First-principles data

Formula	Space group	Functional	Remark	Energy of mixing from ZrB2 and ZrAl2 in the P6/mmm structure [meV/atom]
hexagonal Zr₄Al₅B₃	No. 187	HSE06	doubtful: the cell and its end members may not have kept one structure	283.8